{"formula": "YLiCs2Br6", "sg": "R-3m", "xc": "r2SCAN+rVV10", "unit cell volume (hexagonal axes) [Å³]": 1996, "number of formula units Z": 6, "volume per atom [Å³]": 33.26}
{"formula": "Te3CrO12", "sg": "Pmm2", "xc": "PBE", "remark": "doubtful", "unit-cell volume (Z = 1) [Å³]": 219.6}
{"formula": "B2 CoFe", "sg": "Pm-3m", "xc": "PBE", "cell volume (Z = 1) [Å³]": 22.94}
{"formula": "zircon-type LuVO4", "sg": "I41/amd", "xc": "r²SCAN", "cell volume (Z = 4) [Å³]": 307.9}
{"formula": "Al2CoPd6", "sg": "Fmmm", "xc": "PBEsol", "unit cell volume [Å³]": 498.9, "number of atoms in the cell": 36}
{"formula": "TlUP2O8", "sg": "P-3m1", "xc": "r2SCAN+U", "unit cell volume [Å³]": 210.5, "number of atoms in the cell": 12}
{"formula": "orthorhombic LuLaO3", "xc": "PET-MAD-S 1.6+D3(BJ) (machine-learned potential)", "unit cell volume (20 atoms) [Å³]": 285.9}
{"formula": "Na5LaSe4", "sg": "I-42d", "xc": "r2SCAN+rVV10", "unit cell volume [Å³]": 987.6, "number of formula units Z": 4, "volume per atom [Å³]": 24.69}
{"formula": "PbFeO4B", "sg": "Pnma", "xc": "PBE+D3", "remark": "D3 may have made this false", "conventional cell volume [Å³]": 346.4, "number of atoms in the cell": 28}
{"formula": "Sn3RuCoZr3", "sg": "P-62c", "xc": "PET-OMat-S (machine-learned potential)", "volume of the unit cell [Å³]": 317.9, "number of atoms in the cell": 16}
{"formula": "Pr3Si2", "sg": "P4/mbm", "xc": "r²SCAN", "conventional cell volume (Z = 2) [Å³]": 271.6, "volume per atom [Å³]": 27.16}
{"formula": "ZnP2", "sg": "P41212", "xc": "r2SCANh", "unit-cell volume (24 atoms) [Å³]": 472.1, "volume per atom [Å³]": 19.67}
{"formula": "CdNaRbF6", "sg": "P312", "xc": "r2SCAN+SOC", "volume of the conventional unit cell (9 atoms) [Å³]": 171.0, "volume per atom [Å³]": 19.00}
{"formula": "CrHoAs", "sg": "Pnma", "xc": "PBE", "volume of the unit cell (Z = 4) [Å³]": 226.0}
{"formula": "Ga2Cr3Nb3", "sg": "Pmm2", "xc": "PET-OMat-S (machine-learned potential)", "unit cell volume (Z = 1) [Å³]": 120.6}
{"formula": "Li3SF", "sg": "R-3c", "xc": "r²SCAN", "volume of the unit cell (hexagonal axes) [Å³]": 344.4, "number of atoms in the cell": 30, "volume per atom [Å³]": 11.48}
{"formula": "CuErSi", "sg": "P63/mmc", "xc": "r²SCAN", "cell volume [Å³]": 107.6, "number of formula units Z": 2, "volume per atom [Å³]": 17.94}
{"formula": "ZrRhAlO5", "sg": "Pca21", "xc": "r²SCAN", "conventional cell volume [Å³]": 720.6, "number of atoms in the cell": 64}
{"formula": "Mo2OBr2Cl4", "sg": "P-1", "xc": "r2SCAN+rVV10", "unit cell volume [Å³]": 418.5, "number of atoms in the cell": 18}
{"formula": "cubic GeTe", "sg": "Fm-3m", "xc": "MS2", "unit cell volume (8 atoms) [Å³]": 203.0}
{"formula": "SnAgAu", "sg": "P4/nmm", "xc": "PET-OMAD-S (machine-learned potential)", "volume of the conventional unit cell (Z = 2) [Å³]": 118.5}
{"formula": "TiHfN2", "sg": "P-6m2", "xc": "LDA", "unit-cell volume [Å³]": 40.67, "number of formula units Z": 1}
{"formula": "NiPtFe4", "sg": "P6/mmm", "xc": "PET-OMat-S (machine-learned potential)", "unit cell volume [Å³]": 67.75, "number of formula units Z": 1}
{"formula": "SnPbSr2F8", "sg": "P4mm", "xc": "SevenNet-l3i5+D3(BJ) (machine-learned potential)", "unit cell volume [Å³]": 198.0, "number of atoms in the cell": 12}
{"formula": "VRhGa2", "sg": "P4/nmm", "xc": "r²SCAN", "cell volume V [Å³]": 112.0, "number of formula units Z": 2}
{"formula": "Th3Mn2Co2Si4", "sg": "Immm", "xc": "r²SCAN", "cell volume [Å³]": 412.9, "number of atoms in the cell": 22}
{"formula": "Cd8SSeTe6", "sg": "Pmm2", "xc": "PBE", "volume of the conventional unit cell [Å³]": 545.8, "number of atoms in the cell": 16}
{"formula": "Eu2CoSn2O7", "sg": "P-421m", "xc": "PBE+U", "volume of the conventional unit cell (24 atoms) [Å³]": 411.1}
{"formula": "Ni3Fe3SbAs2", "sg": "P-62m", "xc": "SevenNet-0 (machine-learned potential)", "remark": "not the ground state", "volume of the conventional unit cell [Å³]": 123.2, "number of atoms in the cell": 9}
{"formula": "MnPbCl2I2", "sg": "P2/m", "xc": "MACE-MPA-0+D3(BJ) (machine-learned potential)", "unit-cell volume [Å³]": 194.0, "number of atoms in the cell": 6}
{"formula": "RuRhNi2Cu8", "sg": "I4/mmm", "xc": "HSE06", "remark": "doubtful", "unit cell volume [Å³]": 293.6, "number of formula units Z": 2}
{"formula": "Zr2Rb3I7", "sg": "C2/c", "xc": "PBEsol", "unit cell volume (Z = 8) [Å³]": 3806}